Simulation summary

When cubic Ag7Se (Fm-3m, No. 225) is calculated with DFT (r2SCAN), the wavelength (dip in reflectance) is 480 nm and the reflectance (dip in reflectance) is 56 %.
When monoclinic AuHf4Si4 (C2/m, No. 12) is calculated with DFT (r2SCAN), the volume is 17.0 Å³/atom.
When CsLiPaTe3 (P21/m) is calculated with r²SCAN+rVV10, the net moment is 0.00 μB/atom.
We ran PBE0 on a complex of a F-on-O substitution and a N-on-O substitution (F_O–N_O) in C-type Y2O3 and found that its metastable transition level above valence band (0/-1) is 5.80 eV and its metastable transition level above valence band (-1/-2) is 5.68 eV.
When tetragonal PtAgSrSi2 (I-4m2, No. 119) is calculated with hybrid DFT (HSE06) (remark: without LO-TO splitting), the top optical phonon is 344 cm-1.
When alpha-PtTi is calculated with DFT (r2SCAN), the lowest optical phonon at the zone centre (negative if imaginary) is 69.73 cm⁻¹.
When monoclinic RhFe2Se4 (C2/m, No. 12) is calculated with r²SCAN+rVV10, the layer thickness between outermost nuclei is 3.31 Å, the layer spacing in the crystal is 6.23 Å and the shortest contact between layers is 3.51 Å.
We ran r²SCAN+rVV10 on monoclinic InTlCs2I4 (P2/m, No. 10) and found that its electron density of states mass is 0.51 m_e, its effective density of conduction states at 300 K is 9.2e+18 per cm³, its distance to the next conduction band is 0.54 eV, its hole mass is 2.5 m_e, its hole density of states mass is 3.3 m_e and its effective density of valence states at 300 K is 1.5e+20 per cm³.
We ran r²SCAN+U on Mg2FeTeO6 (P1) and found that its mean Bader charge (Mg) is 1.76 e, its mean Bader charge (Fe) is 1.50 e, its mean Bader charge (Te) is 3.39 e and its mean Bader charge (O) is -1.40 e.
When Si at infinite dilution in tetragonal LaB2C2 (P4/mbm, No. 127) is calculated with DFT (r2SCAN) (remark: it replaces B), the heat of solution at saturation is 1.75 eV and the change of volume is 10.2 Å³ per solute atom.
We ran DFT (r2SCAN) on orthorhombic Ga9Pd2Sc3 (Immm, No. 71) and found that its width of hyperbolic range is 0.00 eV and its mean interband ε2 from 800 to 2500 nm is 38.
When HfNI (R-3m) is calculated with HSE06 + spin-orbit coupling, the undoped conductivity over relaxation time (900 K) is 0.0028 ×10¹⁸ per Ω m s.
We ran DFT-LDA on trigonal Cr4Mo2V3 (P-3m1, No. 164) and found that its density of states within about 0.2 eV of the Fermi level is 0.577 states/eV per atom.
We ran r²SCAN+rVV10 with HSE06 band edges on CaZn2As2 (0001) [P-3m1] on a Sb2Te3 (0001) [R-3m] substrate and found that its valence offset (film less substrate) is 0.528 eV and its conduction offset (film less substrate) is 1.53 eV.
When monoclinic C23H12OS2 (C2, No. 5) is calculated with r²SCAN+rVV10 shifted to the HSE06 gap, the refractive index at 589 nm (along b) is 1.79, the refractive index at 589 nm (nearly perpendicular to the bc plane) is 2.26 and the refractive index at 589 nm (at 6° from c) is 3.48.
We ran DFT (r2SCAN) on Pb substituting for Ag in YbAg2Si2 (I4/mmm) (1 in 10) (remark: doubtful) and found that its lattice constant a is 4.204 Å and its lattice constant c is 10.80 Å.
We ran DFT (PBEsol) on orthorhombic Pd4Y3As4 (Immm, No. 71) (at the lattice parameters of Y3Co4As4) and found that its density of states within about 0.4 eV of the Fermi level is 0.387 states/eV per atom.
When orthorhombic Cu3La4Ba8O6N6 (Immm, No. 71) is calculated with DFT (r2SCAN), the net moment is 0.00 μB/atom.
When Ta2O5 (100) [C2/c]/BaSb2O6 (11-20) [P-31m], coincidence cell 2 is calculated with r²SCAN+rVV10, the work of separation is 1.41 J/m², the shortest distance across is 1.99 Å and the interface dipole is 1.19 eV.
When ε-FeSi (P213) (+1.5% uniaxial strain along [110]) is calculated with DFT (PBEsol) (remark: doubtful: the gap is so narrow that the bands may be crossed or inverted), the computed band gap is 0.10 eV. Experimentally, unstrained FeSi (P213) has a band gap of 0.04 eV (approximate, correlated semiconductor, low-temperature gap).
We ran DFT (r2SCAN) on cubic RhPS (P213, No. 198) and found that its largest Pockels coefficient is 0.10 pm/V, its largest n3r is 6.06 pm/V, its largest n3r over the permittivity along the field is 0.33 pm/V and its refractive index is 3.955.
When hole transport in orthorhombic NaOH·H2O (Pbca, No. 61) is calculated with r²SCAN + spin-orbit coupling (remark: The holes are so heavy that they may hop rather than move in bands, which the calculation assumes), the Seebeck coefficient at 600 K (doping 1e+18 per cm³) is 903 μV/K, the Seebeck coefficient at 600 K (doping 1e+19 per cm³) is 705 μV/K, the Seebeck coefficient at 600 K (doping 1e+20 per cm³) is 507 μV/K and the Seebeck coefficient at 600 K (doping 1e+21 per cm³) is 310 μV/K.
When Y2NpO6 (P42/mnm) is calculated with r²SCAN+U, the volume is 14.7 Å³/atom.
We ran HSE06 + spin-orbit coupling on tetragonal Zn2GeSiAs4 (I-4, No. 82) and found that its undoped carriers of each sign (900 K) is 9.7e+15 per cm³.